Computed values

Formula	Space group	Method	Remark	Result
NiW3B4	Cm	PET-OMat-S (machine-learned potential)	-	shear modulus (Hill average) 127.9 GPa; Young's modulus (Hill average) 337.8 GPa; highest zone-centre vibration of the computed cell 722.4 cm⁻¹; Poisson's ratio (Hill average) 0.321; longitudinal speed of sound in a polycrystal 6.007 km/s; transverse speed of sound in a polycrystal 3.086 km/s
Nb3Au	Pm-3n	HSE06	doubtful: the k-mesh, or the interpolation on it, may be too coarse	shear modulus (Hill average) 49.01 GPa; Young's modulus (Hill average) 135.6 GPa; elastic constant C11 328.3 GPa; elastic constant C12 127.2 GPa; elastic constant C44 28.93 GPa
SrMg<sub>2</sub>AgSi	I4mm, #107	SevenNet-0 (machine-learned potential)	-	shear modulus (Hill average) 16.18 GPa; Young's modulus (Hill average) 42.80 GPa; elastic constant C11 61.62 GPa; elastic constant C12 24.25 GPa; elastic constant C13 31.82 GPa; elastic constant C33 64.41 GPa
PtPd<sub>6</sub>Ag	P4/mmm, #123	EAM (force field)	-	shear modulus (Hill average) 50.62 GPa; Young's modulus (Hill average) 139.2 GPa; elastic constant C11 228.1 GPa; elastic constant C12 167.9 GPa; elastic constant C13 163.9 GPa; elastic constant C33 222.1 GPa